Au3 Mg2 Y3 Zn1 (space group Amm2) was studied in PBEsol, where its unit-cell volume equals 383.9 Å³, its number of atoms in the cell equals 18 and its volume per atom equals 21.33 Å³.
Within PBE, As1 Si1 W1 (space group P4/nmm) is found to have a cell volume V (6 atoms) of 94.15 Å³.
Within rigid-ion Morse (force field), Ca1 O2 Sr1 (space group P4/mmm) is found to have a unit cell volume (4 atoms) of 61.35 Å³.
Within PET-OMat-S (machine-learned potential), In12 Mn1 (space group Im3̄) is found to have a unit cell volume of 678.2 Å³ and a number of atoms in the cell of 26.
InAlGa2As4 (space group Amm2) was studied in r2SCAN, where its volume of the conventional unit cell equals 386.6 Å³ and its number of formula units Z equals 2.
Within MACE-MPA-0 (machine-learned potential), Ba5 O1 S1 Sb2 (space group P4/mmm) is found to have a cell volume V of 336.9 Å³ and a number of atoms in the cell of 9.
Zr2TiAl3 (space group P63/mmc) was studied in PBEsol, where its unit cell volume (12 atoms) equals 216.2 Å³.
Within MACE-MPA-0 (machine-learned potential), C1 Ga1 Mn1 Ti1 (space group P6₃mc) is found to have a cell volume (Z = 2) of 98.25 Å³.
ZnInAlO4 (space group Imma) was studied in PBE, where its cell volume V (Z = 4) equals 322.1 Å³.
Mo1 Nb2 W3 (space group P4/mmm) was studied in SG4, where its conventional cell volume equals 97.09 Å³ and its number of atoms in the cell equals 6.
As1 Ba4 Br1 Cl1 Rh1 (space group P2/m) was studied in r2SCAN+D3(BJ), where its cell volume equals 281.9 Å³ and its number of atoms in the cell equals 8.
C1 N1 Ni2 (space group P4/mmm) was studied in PET-OMat-S (machine-learned potential), where its volume of the unit cell equals 33.59 Å³, its number of formula units Z equals 1 and its volume per atom equals 8.399 Å³.
Ca1 N2 Th1 (space group I4₁/amd) was studied in r2SCAN, where its unit cell volume (16 atoms) equals 267.8 Å³.
Co1 S2 Zr6 (space group Pnnm) was studied in r2SCAN, where its cell volume (Z = 4) equals 682.9 Å³.
Within r2SCAN, Pd3InSi4 (space group Cm) is found to have a volume of the unit cell of 2750 Å³, a number of atoms in the cell of 160 and a volume per atom of 17.19 Å³.
Within r2SCAN, Fe7 N2 Ni1 (space group P4mm) is found to have a cell volume (10 atoms) of 106.7 Å³ and a volume per atom of 10.67 Å³.
Within r2SCAN, Al1 Bi1 O3 (space group P1̄) is found to have a volume of the unit cell (Z = 2) of 149.8 Å³.
Within rVV10, Na6 O1 S8 Si3 (space group P2₁/c) is found to have a cell volume of 1572 Å³ and a number of formula units Z of 4.
Ba1 Ga2 H2 (space group P3̄m1) was studied in PET-OMat-S (machine-learned potential), where its conventional cell volume equals 89.68 Å³ and its number of atoms in the cell equals 5.
Within r2SCAN, Cu3 Pa1 Te4 (space group P4̄3m) is found to have a unit cell volume (Z = 1) of 232.3 Å³.
Ag2 C2 Si1 Ti4 (space group P6₃/mmc) was studied in r2SCAN, where its unit cell volume (Z = 2) equals 251.1 Å³.
Within PET-OMat-S (machine-learned potential), Co1 In1 Mn2 (space group F4̄3m) (remark: not the ground state) is found to have a unit cell volume of 231.7 Å³ and a number of atoms in the cell of 16.
Within r2SCAN, Cd1 Hf1 Sc4 (space group P4/mmm) is found to have a volume of the unit cell (6 atoms) of 140.3 Å³.
As2 Ca2 Cd1 Mg1 Sb2 Sr2 (space group Cm) was studied in LAK, where its unit cell volume equals 610.9 Å³ and its number of formula units Z equals 2.